- NiCo7Ti4 (space group P2/m), at 5 GPa: DFT (r2SCAN) lowest zone-center optical phonon frequency (negative if imaginary) -36.65 cm^-1
- MgRb4P2 (space group R-3m), on the lattice of Rb4CdP2: DFT-PBEsol lowest zone-center optical phonon frequency (negative if imaginary) 37.87 cm^-1
- GaMg3 (space group I4/mmm): DFT (r2SCAN) lowest zone-center optical phonon frequency (negative if imaginary) 126.4 cm^-1
- GaInMg4Sb2N8 (space group Pm): DFT-PBEsol lowest zone-center optical phonon frequency (negative if imaginary) 92.10 cm^-1